DFT results

LiGa4GeSb3 in P-43m; G₀W₀@HSE06 with spin-orbit coupling; E_inv (G0W0, negative for inverted bands): 0.74 eV; G0W0 class margin: 0.74 eV; lasting inversion energy from one-shot GW: 0.74 eV
SrZnSn2 in Cmcm; G₀W₀@HSE06 with spin-orbit coupling; E_inv (G0W0, negative for inverted bands): -1.69 eV; G0W0 class margin: 0.45 eV